First-principles data

Mo3O4(PO4)3 (P-1) was studied in r2SCAN+U, where its Bader volume averaged over Mo sites equals 9.5 Å^3, its Bader volume averaged over P sites equals 2.7 Å^3 and its Bader volume averaged over O sites equals 15.8 Å^3. Within r2SCAN+rVV10, SeAtBr (P1) is found to have a Bader volume averaged over Se sites of 28.9 Å^3, a Bader volume averaged over At sites of 46.2 Å^3 and a Bader volume averaged over Br sites of 39.5 Å^3. Ce3CrN6 (Cmc2_1) was studied in DFT (r2SCAN), where its Bader volume averaged over Ce sites equals 16.6 Å^3, its Bader volume averaged over Cr sites equals 8.0 Å^3 and its Bader volume averaged over N sites equals 14.3 Å^3. Ba3Rh4Sn16 (I4/mmm) was studied in DFT (r2SCAN), where its Bader volume averaged over Ba sites equals 29.8 Å^3, its Bader volume averaged over Rh sites equals 23.0 Å^3 and its Bader volume averaged over Sn sites equals 27.9 Å^3. PrCr2B6 (Immm) was studied in DFT (r2SCAN), where its Bader volume averaged over Pr sites equals 16.9 Å^3, its Bader volume averaged over Cr sites equals 8.8 Å^3 and its Bader volume averaged over B sites equals 8.7 Å^3. TiVCP (P-6m2) was studied in DFT (r2SCAN), where its Bader volume averaged over Ti sites equals 8.4 Å^3, its Bader volume averaged over V sites equals 8.5 Å^3, its Bader volume averaged over C sites equals 12.2 Å^3 and its Bader volume averaged over P sites equals 17.9 Å^3. Within r2SCAN+rVV10, C4H6N4O8 (P-1) is found to have a Bader volume averaged over C sites of 7.5 Å^3, a Bader volume averaged over H sites of 5.4 Å^3, a Bader volume averaged over O sites of 15.4 Å^3 and a Bader volume averaged over N sites of 6.0 Å^3. Within DFT (r2SCAN), Mg2Hf3Zr2 (Cmmm) is found to have a Bader volume averaged over Mg sites of 20.6 Å^3, a Bader volume averaged over Hf sites of 22.1 Å^3 and a Bader volume averaged over Zr sites of 27.8 Å^3. CsLiNpO3 (Cmcm) was studied in r2SCAN+U, where its Bader volume averaged over Cs sites equals 34.0 Å^3, its Bader volume averaged over Li sites equals 2.9 Å^3, its Bader volume averaged over Np sites equals 17.4 Å^3 and its Bader volume averaged over O sites equals 17.0 Å^3. Zn3Ga2 (R-3m) was studied in DFT (r2SCAN), where its Bader volume averaged over Zn sites equals 14.8 Å^3 and its Bader volume averaged over Ga sites equals 16.8 Å^3. Within DFT (r2SCAN), Rb2K3TeO6 (C2/m) is found to have a Bader volume averaged over Rb sites of 25.4 Å^3, a Bader volume averaged over K sites of 21.2 Å^3, a Bader volume averaged over Te sites of 8.8 Å^3 and a Bader volume averaged over O sites of 17.0 Å^3. Within DFT (r2SCAN), CaGdCuS3 (Cmcm) is found to have a Bader volume averaged over Ca sites of 13.9 Å^3, a Bader volume averaged over Gd sites of 16.1 Å^3, a Bader volume averaged over Cu sites of 13.2 Å^3 and a Bader volume averaged over S sites of 27.6 Å^3. MnGeO (Cm) was studied in DFT (r2SCAN), where its Bader volume averaged over Mn sites equals 11.4 Å^3, its Bader volume averaged over Ge sites equals 21.4 Å^3 and its Bader volume averaged over O sites equals 13.6 Å^3. Within r2SCAN+rVV10, Tb4SiBr6 (Pbam) is found to have a Bader volume averaged over Tb sites of 17.9 Å^3, a Bader volume averaged over Si sites of 31.4 Å^3 and a Bader volume averaged over Br sites of 37.3 Å^3. Ca2Ag2Si (Immm) was studied in DFT (r2SCAN), where its Bader volume averaged over Ca sites equals 15.0 Å^3, its Bader volume averaged over Ag sites equals 26.5 Å^3 and its Bader volume averaged over Si sites equals 30.2 Å^3. C8H8N2OS (P-1) was studied in r2SCAN+rVV10, where its Bader volume averaged over C sites equals 9.1 Å^3, its Bader volume averaged over H sites equals 5.3 Å^3, its Bader volume averaged over O sites equals 13.0 Å^3, its Bader volume averaged over N sites equals 13.6 Å^3 and its Bader volume averaged over S sites equals 31.8 Å^3. Y8CSe3S4 (R-3m) was studied in DFT (r2SCAN), where its Bader volume averaged over Y sites equals 15.4 Å^3, its Bader volume averaged over C sites equals 22.4 Å^3, its Bader volume averaged over Se sites equals 30.2 Å^3 and its Bader volume averaged over S sites equals 27.9 Å^3. TiVMoAl (F-43m) was studied in DFT (r2SCAN), where its Bader volume averaged over Ti sites equals 10.7 Å^3, its Bader volume averaged over V sites equals 12.8 Å^3, its Bader volume averaged over Mo sites equals 21.8 Å^3 and its Bader volume averaged over Al sites equals 15.2 Å^3. VFe2AlB4 (Pmmm) was studied in DFT (r2SCAN), where its Bader volume averaged over V sites equals 7.6 Å^3, its Bader volume averaged over Fe sites equals 11.6 Å^3, its Bader volume averaged over Al sites equals 6.1 Å^3 and its Bader volume averaged over B sites equals 7.9 Å^3. PuPO (Cmcm) was studied in DFT (r2SCAN), where its Bader volume averaged over Pu sites equals 17.6 Å^3, its Bader volume averaged over P sites equals 20.6 Å^3 and its Bader volume averaged over O sites equals 11.3 Å^3. Y2ScZrSb4 (P2/m) was studied in r2SCAN+rVV10, where its Bader volume averaged over Y sites equals 16.6 Å^3, its Bader volume averaged over Sc sites equals 12.3 Å^3, its Bader volume averaged over Zr sites equals 16.4 Å^3 and its Bader volume averaged over Sb sites equals 38.5 Å^3. Sc3ZnAl2 (P4/mmm) was studied in DFT (r2SCAN), where its Bader volume averaged over Sc sites equals 12.5 Å^3, its Bader volume averaged over Zn sites equals 23.5 Å^3 and its Bader volume averaged over Al sites equals 26.4 Å^3. Within r2SCAN+U, rhodonite (MnSiO3) is found to have a Bader volume averaged over Mn sites of 10.6 Å^3, a Bader volume averaged over Si sites of 2.8 Å^3 and a Bader volume averaged over O sites of 14.9 Å^3. Rb2NaCdF6 (Fm-3m) was studied in DFT (r2SCAN), where its Bader volume averaged over Rb sites equals 25.0 Å^3, its Bader volume averaged over Na sites equals 7.5 Å^3, its Bader volume averaged over Cd sites equals 12.3 Å^3 and its Bader volume averaged over F sites equals 15.8 Å^3. Ta2Te4O13 (P-1) was studied in DFT (r2SCAN), where its Bader volume averaged over Ta sites equals 9.0 Å^3, its Bader volume averaged over Te sites equals 17.0 Å^3 and its Bader volume averaged over O sites equals 14.7 Å^3. Sc4NiPd2Ag (R-3m) was studied in DFT (r2SCAN), where its Bader volume averaged over Sc sites equals 11.2 Å^3, its Bader volume averaged over Ni sites equals 21.7 Å^3, its Bader volume averaged over Pd sites equals 26.0 Å^3 and its Bader volume averaged over Ag sites equals 24.3 Å^3. Ag2MgSnTe4 (I-42m) was studied in r2SCAN+rVV10, where its Bader volume averaged over Ag sites equals 25.3 Å^3, its Bader volume averaged over Mg sites equals 8.0 Å^3, its Bader volume averaged over Sn sites equals 26.4 Å^3 and its Bader volume averaged over Te sites equals 44.9 Å^3. V2CoSi (Ama2) was studied in DFT (r2SCAN), where its Bader volume averaged over V sites equals 10.1 Å^3, its Bader volume averaged over Co sites equals 12.5 Å^3 and its Bader volume averaged over Si sites equals 15.0 Å^3. Within DFT (r2SCAN), AgMnIO6 (P312) is found to have a Bader volume averaged over Ag sites of 18.0 Å^3, a Bader volume averaged over Mn sites of 6.8 Å^3, a Bader volume averaged over I sites of 8.9 Å^3 and a Bader volume averaged over O sites of 13.3 Å^3. Within DFT (r2SCAN), Ca2Zn4GaGe3 (P-4m2) is found to have a Bader volume averaged over Ca sites of 14.4 Å^3, a Bader volume averaged over Zn sites of 16.7 Å^3, a Bader volume averaged over Ga sites of 20.1 Å^3 and a Bader volume averaged over Ge sites of 24.4 Å^3. Within DFT (r2SCAN), Ba6Fe8S15 (I4/m) is found to have a Bader volume averaged over Ba sites of 26.4 Å^3, a Bader volume averaged over Fe sites of 12.2 Å^3 and a Bader volume averaged over S sites of 28.1 Å^3. Within DFT (r2SCAN), Ti8IrAl2 (Immm) is found to have a Bader volume averaged over Ti sites of 13.6 Å^3, a Bader volume averaged over Ir sites of 29.3 Å^3 and a Bader volume averaged over Al sites of 23.5 Å^3.